Calculated properties

formula & symmetry & system & theory & remark & result \\
\hline
KNaPdF6 & P312 & - & DFT (r2SCAN) & - & volume 16.7 Å³/atom \\
WV & Fd$\bar{3}$m & on the lattice of TaW & DFT (r2SCAN) & - & density of states within about 0.2 eV of the Fermi level 1.154 states/eV per atom; mean Fermi velocity 4.140 10⁵ m/s \\
AlGaB$_{2}$As$_{4}$ & Amm2 & - & DFT (r2SCAN) & - & electron effective mass 0.24 m_e \\
CdSn2F6·6H2O & P-1 & - & r²SCAN+rVV10 & - & volume 11.0 Å³/atom \\
Ir$_{2}$RhCr & Amm2 & - & DFT (r2SCAN) & - & states at the Fermi level 0.85 per eV per atom \\
Ta3TiC4 & Pmmm & - & r²SCAN+SOC & - & formation energy -0.86 eV/atom \\
ZnV2O6 & Pbcn & interstitial O & hybrid DFT (HSE06) & - & transition level above valence band (+4/+2) 0.63 eV; transition level below conduction band (+4/+2) 2.88 eV; transition level above valence band (+2/+1) 1.37 eV; transition level below conduction band (+2/+1) 2.14 eV; transition level above valence band (+1/0) 1.59 eV; transition level below conduction band (+1/0) 1.92 eV \\
Nd$_{2}$Sb & I4/mmm & - & r²SCAN+rVV10 & - & electrons per atom (filled shells, Nd 5d) 2.3; band centre from the Fermi level (filled shells, Nd 5d) -1.60 eV; electrons per atom (filled shells, Sb 5s) 1.5; band centre from the Fermi level (filled shells, Sb 5s) -9.49 eV; electrons per atom (filled shells, Sb 5p) 3.7; band centre from the Fermi level (filled shells, Sb 5p) -2.76 eV \\
V$_{2}$NaO$_{4}$ & C2/c & - & r²SCAN+U & - & magnetic moment 0.43 μB/atom \\
RhLaSb & Pnma & - & DFT (r2SCAN) & - & states at Fermi level with spin-orbit coupling 0.75 per eV per atom \\
Cu$_{2}$BaO$_{2}$ & I4$_{1}$/amd & inner-shell 1s electrons of O atoms, reference: IrO2, in space group 136 & DFT (r2SCAN) & - & binding energy from the valence band top 529.52 eV; binding energy shift -0.48 eV; initial state part of the shift -1.51 eV; screening part of the shift 1.03 eV \\
CBrN & R3m & - & PET-MAD-S 1.6+D3(BJ) (machine-learned potential) & - & lowest optical phonon at the zone centre (negative if imaginary) 121.1 cm⁻¹ \\
AlNi$_{4}$Ca$_{2}$Si$_{3}$ & P$\bar{4}$m2 & - & DFT (r2SCAN) & - & width of hyperbolic range 0.00 eV; mean interband ε2 from 800 to 2500 nm 37 \\
Ba3Pt & Cmmm & - & r²SCAN+rVV10 & elastically unstable & elastic constant (C11) 34.9 GPa; elastic constant (C12) 8.8 GPa; elastic constant (C13) 4.4 GPa; elastic constant (C22) 17.5 GPa; elastic constant (C23) 5.3 GPa; elastic constant (C33) 30.3 GPa \\
PdMnAs$_{6}$ & C2/m & - & DFT (r2SCAN) & - & formation energy -0.21 eV/atom \\
As–Sb–Te glass (20 at.% As, 27 at.% Sb and 53 at.% Te) & - & - & r²SCAN+rVV10 & a learned potential made the glass & harmonic heat capacity (100 K) 0.176 J/(g K); harmonic heat capacity (150 K) 0.196 J/(g K); harmonic heat capacity (200 K) 0.204 J/(g K); harmonic heat capacity (250 K) 0.208 J/(g K); harmonic heat capacity (300 K) 0.210 J/(g K); harmonic heat capacity (400 K) 0.213 J/(g K) \\
YbB$_{2}$O$_{4}$ & Pbcn & - & DFT (r2SCAN) & - & states at the Fermi level 0.092 per eV per atom \\
CuErBaS$_{3}$ & Cmcm & at 300 K & DFT (r2SCAN) & - & frequency below which heat is carried in 100 nm grains (50%) 68 cm-1; frequency below which heat is carried in 100 nm grains (90%) 120 cm-1 \\
Cu2AlBS4 & I-4 & Mg on Al's site & r²SCAN with HSE06 band edges & - & transition level above valence band (0/-1) 0.15 eV; transition level below conduction band (0/-1) 2.85 eV \\
CuMnInTe3 & Cm & - & DFT (r2SCAN) & - & mean field temperature 114 K; Curie Weiss temperature -141 K \\
ordered PtSe$_{0.5}$S$_{0.5}$ & P$\bar{4}$m2 & hole carriers & HSE06+SOC & - & Seebeck coefficient at 300 K (doping 1e+18 per cm³) 542 μV/K; Seebeck coefficient at 300 K (doping 1e+19 per cm³) 352 μV/K; Seebeck coefficient at 300 K (doping 1e+20 per cm³) 209 μV/K; Seebeck coefficient at 300 K (doping 1e+21 per cm³) 100 μV/K \\
HfRb$_{2}$F$_{6}$ & P$\bar{3}$m1 & - & r²SCAN shifted to the HSE06 gap & - & refractive index at 589 nm (across c) 1.49; refractive index at 589 nm (along c) 1.47 \\
KErN$_{4}$H$_{8}$ & C2/c & - & DFT (r2SCAN) & - & nearest neighbours (N–H) 1.02 Å; nearest neighbours (Er–N) 2.32 Å; nearest neighbours (K–N) 2.87 Å \\
ScY$_{3}$Ba$_{3}$Se$_{8}$ & R$\bar{3}$m & - & r²SCAN+rVV10 & - & electrons per atom (filled shells, Ba 5p) 6.0; band centre from the Fermi level (filled shells, Ba 5p) -14.47 eV; electrons per atom (filled shells, Y 4d) 1.9; electrons per atom (filled shells, Sc 3d) 1.6; electrons per atom (filled shells, Se 4p) 5.0; band centre from the Fermi level (filled shells, Se 4p) -4.10 eV \\
Cs2CdSnI6 & Fm-3m & - & BEEF-vdW & - & formation energy -1.17 eV/atom \\
BaSr2Si3O9 & P-1 & - & DFT (r2SCAN) & - & rms displacement along one axis at 0 K (Ba) 0.041 Å; rms displacement along one axis at 0 K (Sr) 0.041 Å; rms displacement along one axis at 0 K (Si) 0.043 Å; rms displacement along one axis at 0 K (O) 0.059 Å \\
Sr2MgPt2Sn3 & Cm & - & DFT (r2SCAN) & - & field gradient Vzz (Mg) 2.33 ×10²¹ V/m²; field gradient's asymmetry (Mg) 0.24; quadrupole coupling size (Mg) 11.2 MHz; highest NQR line (Mg) 3.32 MHz \\
InRuF6 & R-3 & - & r²SCAN+SOC & - & magnetic anisotropy constant -5.69 MJ/m³; magnetic anisotropy energy -3.8 meV per magnetic atom; spin magnetisation 0.11 T \\
Al$_{12}$SrO$_{19}$ & P6$_{3}$mc & - & DFT (r2SCAN) & - & vibrational free energy (50 K) 90 meV/atom; vibrational free energy (100 K) 89 meV/atom; vibrational free energy (200 K) 85 meV/atom; vibrational free energy (298 K) 76 meV/atom; vibrational free energy (600 K) 17 meV/atom; vibrational free energy (1000 K) -115 meV/atom \\
Cs$_{2}$P$_{2}$Se$_{6}$ & Immm & - & r²SCAN+SOC & - & valence spin splitting 0.00 meV; valence spin splitting coefficient α 0.00 eV Å; conduction spin splitting 0.00 meV; conduction spin splitting coefficient α 0.00 eV Å \\
PbCo$_{2}$Mn & Fm$\bar{3}$m & - & DFT-PBEsol & - & lowest optical phonon at the zone centre (negative if imaginary) 181.1 cm⁻¹ \\
Co$_{2}$Fe$_{3}$Mn$_{2}$ & - & (110)-cut slab, about 11 Å thick (on the ordered crystal's own axes), with Pd for the outermost Co & hybrid DFT (HSE06) & doubtful & work function 4.29 eV \\